Simulation summary

When a BaMoO3 (100)/NbAs (001) stack is calculated with r2SCAN+rVV10, the minimum atom–atom distance between film and substrate is 2.08 Å.